Na2TiOS2 [P21/c, monoclinic] by r²SCAN => strongest infrared line wavenumber 617 1/cm, intensity of the strongest IR band 1367 km/mol, total intensity of the IR-active modes 3465 km/mol, highest longitudinal-optic (LO) polar mode frequency 811 1/cm
LiCu2O2 [Pnma, orthorhombic] by r2SCAN and HSE06 => strongest infrared line wavenumber 430 1/cm, intensity of the strongest IR band 741 km/mol, total intensity of the IR-active modes 2270 km/mol, highest longitudinal-optic (LO) polar mode frequency 654 1/cm
RbAs [P212121, orthorhombic] by r2SCAN+rVV10 and r2SCAN => strongest infrared line wavenumber 113 1/cm, intensity of the strongest IR band 18.9 km/mol, total intensity of the IR-active modes 108 km/mol, highest longitudinal-optic (LO) polar mode frequency 211 1/cm
Sr3MoO6 [C2/m] by r²SCAN => strongest infrared line wavenumber 522 1/cm, intensity of the strongest IR band 1871 km/mol, total intensity of the IR-active modes 11451 km/mol, highest longitudinal-optic (LO) polar mode frequency 725 1/cm
W3MoSe2S6 [P3m1, trigonal] by r2SCAN+rVV10 and r2SCAN => strongest infrared line wavenumber 379 1/cm, intensity of the strongest IR band 35.3 km/mol, total intensity of the IR-active modes 95.6 km/mol, highest longitudinal-optic (LO) polar mode frequency 468 1/cm
RbNdW2O8 [C2/c, monoclinic] by r²SCAN => strongest infrared line wavenumber 763 1/cm, intensity of the strongest IR band 2507 km/mol, total intensity of the IR-active modes 11148 km/mol, highest longitudinal-optic (LO) polar mode frequency 942 1/cm
K2Hf2O5 [Pnna, orthorhombic] by r²SCAN => strongest infrared line wavenumber 588 1/cm, intensity of the strongest IR band 923 km/mol, total intensity of the IR-active modes 7554 km/mol, highest longitudinal-optic (LO) polar mode frequency 773 1/cm
Ag3BiTe3 [R-3] by r2SCAN+rVV10 and r2SCAN => strongest infrared line wavenumber 87 1/cm, intensity of the strongest IR band 643 km/mol, total intensity of the IR-active modes 1963 km/mol, highest longitudinal-optic (LO) polar mode frequency 140 1/cm
Cu(AsF6)2 [P-1] by r2SCAN+rVV10 and HSE06 => strongest infrared line wavenumber 730 1/cm, intensity of the strongest IR band 424 km/mol, total intensity of the IR-active modes 3369 km/mol, highest longitudinal-optic (LO) polar mode frequency 792 1/cm
YSc2In3Se6 [C2/m, monoclinic] by r2SCAN+rVV10 and r2SCAN => strongest infrared line wavenumber 172 1/cm, intensity of the strongest IR band 1119 km/mol, total intensity of the IR-active modes 5346 km/mol, highest longitudinal-optic (LO) polar mode frequency 277 1/cm
MgHgS2 [Pmc21, orthorhombic] by r²SCAN => strongest infrared line wavenumber 336 1/cm, intensity of the strongest IR band 256 km/mol, total intensity of the IR-active modes 1470 km/mol, highest longitudinal-optic (LO) polar mode frequency 385 1/cm
Ba2Sr2Bi2Se [I4/mmm] by r2SCAN+rVV10 and r2SCAN => strongest infrared line wavenumber 54 1/cm, intensity of the strongest IR band 332 km/mol, total intensity of the IR-active modes 1368 km/mol, highest longitudinal-optic (LO) polar mode frequency 266 1/cm
ZnGeO3 [Amm2, orthorhombic] by r²SCAN => strongest infrared line wavenumber 780 1/cm, intensity of the strongest IR band 782 km/mol, total intensity of the IR-active modes 2703 km/mol, highest longitudinal-optic (LO) polar mode frequency 892 1/cm
RbSO2F [P21/m, monoclinic] by r²SCAN => strongest infrared line wavenumber 1170 1/cm, intensity of the strongest IR band 638 km/mol, total intensity of the IR-active modes 1449 km/mol, highest longitudinal-optic (LO) polar mode frequency 1231 1/cm
MgPdF6 [P-31c] by r²SCAN => strongest infrared line wavenumber 573 1/cm, intensity of the strongest IR band 769 km/mol, total intensity of the IR-active modes 2225 km/mol, highest longitudinal-optic (LO) polar mode frequency 676 1/cm
MnSc2Se2S2 [Cm] by r2SCAN and PBEsol+U => strongest infrared line wavenumber 211 1/cm, intensity of the strongest IR band 892 km/mol, total intensity of the IR-active modes 4050 km/mol, highest longitudinal-optic (LO) polar mode frequency 360 1/cm